DFT-LDA run on ordered Si0.625Ge0.375 in P-43m, cubic finished: unit cell volume = 162.6 Å³, number of atoms in the cell = 8
SCAN run on Ca4TeS3 in Pm-3m, cubic finished: unit-cell volume = 203.4 Å³, number of formula units Z = 1
MS-PBEl run on MoTiNb2 in Cmm2, orthorhombic finished: unit cell volume (8 atoms) = 135.7 Å³
r2SCAN meta-GGA run on ZnCa2Ge in P2_1/m, monoclinic finished: cell volume = 199.8 Å³, number of formula units Z = 2, volume per atom = 24.97 Å³
HSE06 hybrid DFT run on RhZn2KSe4 in P-3m1, trigonal finished: unit cell volume (8 atoms) = 183.4 Å³
EAM (force field) run on NiCo7Ti4 in P2/m, monoclinic finished: conventional cell volume = 156.9 Å³, number of formula units Z = 1, volume per atom = 13.08 Å³
r2SCAN+rVV10 run on V3Ga2N in P4132 finished: unit cell volume = 279.8 Å³, number of formula units Z = 4
AM05 run on beta′-ZnAu finished: volume of the unit cell = 30.69 Å³, number of formula units Z = 1
PET-MAD-S 1.6 (machine-learned potential) run on PtPdGeSi in Pm, monoclinic finished: volume of the conventional unit cell = 124.9 Å³, number of atoms in the cell = 8
r2SCAN meta-GGA run on BiYO4 in P2/c, monoclinic finished: unit-cell volume = 157.8 Å³, number of formula units Z = 2
SCAN run on TiZr2Hf2N5 in R-3m, rhombohedral finished: volume of the conventional unit cell (hexagonal axes, 30 atoms) = 338.7 Å³, volume per atom = 11.29 Å³
PET-OMat-S (machine-learned potential) run on PbTaTe3 in P63/mmc finished: unit cell volume (10 atoms) = 303.6 Å³